Calculated properties

DFT (r2SCAN) gives CrB-type VB (Cmcm) a Drude plasma frequency in the a direction of 3.5 eV, a plasma frequency along the b axis of 4.5 eV and a c-axis plasma frequency of 4.4 eV.